Simulation summary

PdCo5 [C2/m, #12] | r²SCAN + spin-orbit coupling | magnetic anisotropy constant K 0.59 MJ/m³ | E_MCA 0.051 meV per magnetic atom | magnetocrystalline anisotropy field μ₀H_A 0.91 T | magnetic hardness parameter 0.53 | theoretical (BH)_max 521 kJ/m³ | net spin magnetization 1.62 T
SrLiKCl4 [P21/m, #11] | r²SCAN+rVV10 shifted to the HSE06 gap | E_onset (direct absorption, α = 1/μm) 6.71 eV | calculated blueshift of the absorption onset from the bandgap 0.26 eV | E_onset (direct absorption, α = 10/μm) 7.45 eV | α_direct at λ = 589 nm 0.00 per μm | maximum theoretical PV efficiency for a 0.5-micrometer-thick absorber (direct absorption only) 0.0 %
InTaxNb1−xO4 (x = 0.9) [P2/c, #13], disordered solid solution | r²SCAN | alloy formation energy relative to the end members 0.0 meV per atom | alloy interaction parameter -0.002 eV per shared site | density ρ 8.03 g/cm^3 | departure of the cell volume from Vegard's law (positive if larger) 0.0 %
RaBa3F8 [Pm-3m, #221] | r²SCAN+D3(BJ) | mean high-frequency relative permittivity 2.286 | long-wavelength refractive index n∞ averaged over polarisation directions 1.512 | optical birefringence (extraordinary minus ordinary) 0.000
SnHg2S2Br2 [P21/c, #14] | r²SCAN+rVV10 | elastic stiffness C11 27.2 GPa | elastic stiffness C12 20.0 GPa | elastic stiffness C13 19.6 GPa | elastic stiffness C22 40.9 GPa | elastic stiffness C23 18.6 GPa | elastic stiffness C33 34.5 GPa
Pd12NbZrSb2 [I4/mmm, #139], +0.8% [100] uniaxial strain | PET-OMat-S (machine-learned potential) | average volume per atom 16.4 Å³ per atom
B2 AlRu [Pm-3m, #221] | PBEsol+DMFT | highest long-lived on-site d-electron moment in the paramagnetic (PM) phase 0.124 Bohr magnetons | maximum instantaneous local moment of a d shell 1.409 Bohr magnetons | quasiparticle mass renormalisation 1.197
Ru2V [Immm, #71] | GGA-PBEsol (remark: without LO-TO splitting) | top zone-centre optical mode 238 cm^-1
Nb3Ti3Ge4 [Amm2, #38], -2% isotropic strain within the (001) plane | r²SCAN | N(E) within ~0.2 eV of EF 0.348 states/eV per atom | strain energy 13.01 meV per atom | direction-averaged in-plane stress σip (positive for tension) -6.484 GPa
B2 BiU | SevenNet-l3i5 (machine-learned potential) (remark: without LO-TO splitting) | top zone-centre optical mode 104 cm^-1
FeB-type CuEu (101), outermost layer Eu, subsurface Eu and Cu | r²SCAN | shift of the outer Eu atoms toward the vacuum, relative to the slab midplane -0.16 angstrom
HgRb2Po [Fm-3m, #225] | r²SCAN + spin-orbit coupling | VB spin splitting 0.00 meV | linear spin-splitting coefficient for holes 0.00 eV Å | energy separation of the spin-split conduction bands 0.00 meV | conduction-band spin-splitting constant α 0.00 eV Å